Task: estimate the r2SCAN result for tetragonal LaMgAu₂Zn [I4̄m2].
Answer: cell volume V 217.6 Å³ and number of atoms in the cell 10

Task: estimate the SevenNet-0 (machine-learned potential) result for tetragonal Ag₂NiSn [P4/nmm] (remark: doubtful: it relaxed to a cell whose proportions differ from the given one's by over 8%).
Answer: cell volume V (Z = 2) 137.4 Å³

Q: What does PBEsol give for Zn4CuSi [P4/mmm]?
A: The cell volume V is 93.52 Å³ and the number of atoms in the cell is 6.

Task: estimate the r²SCAN+U result for tetragonal MgAs₂O₄ [P4₂/mbc].
Answer: cell volume V 392.0 Å³ and number of formula units Z 4

Q: What does LDA give for rhombohedral Rb₄MgP₂ [R3̄m]?
A: The cell volume V (hexagonal axes) is 788.8 Å³ and the number of formula units Z is 3.

Q: What does r²SCAN+D3(BJ)-ATM give for tetragonal Zr₃Te [P4/mmm]?
A: The cell volume V (Z = 1) is 88.99 Å³ and the volume per atom is 22.25 Å³.

Task: estimate the PBEsol result for YGaO3 [R3c].
Answer: cell volume V (hexagonal axes, Z = 6) 337.0 Å³

Task: estimate the r²SCANh result for triclinic NaSr₃Zr₄(AsO₄)₈ [P1].
Answer: cell volume V 719.0 Å³, number of atoms in the cell 48 and volume per atom 14.98 Å³

Q: What does PET-OMat-S (machine-learned potential) give for HfNi3 [Pmmn]?
A: The cell volume V (8 atoms) is 103.7 Å³.

Task: estimate the r2SCAN result for hexagonal Ta₄GaC₃ [P6₃/mmc].
Answer: cell volume V (Z = 2) 202.9 Å³

Q: What does PBEsol give for Al4SbAs3 [P3m1]?
A: The cell volume V is 195.5 Å³ and the number of formula units Z is 1.

Q: What does r2SCAN give for cubic Mg₃ZnO₄ [Pm3̄m]?
A: The cell volume V is 75.28 Å³ and the number of formula units Z is 1.

Task: estimate the MACE-MPA-0 (machine-learned potential) result for Ti2GeSi [P4/mmm].
Answer: cell volume V 59.87 Å³ and number of atoms in the cell 4

Task: estimate the PBE result for CoZrP2 [P4/nmm].
Answer: cell volume V (8 atoms) 115.2 Å³

Task: estimate the LDA result for hexagonal BaCu₂In [P6₃/mmc].
Answer: cell volume V (Z = 2) 187.9 Å³ and volume per atom 23.49 Å³

Task: estimate the r2SCAN result for orthorhombic rubidium graphite (RbC₈) [Pmmm].
Answer: cell volume V 120.6 Å³ and number of formula units Z 1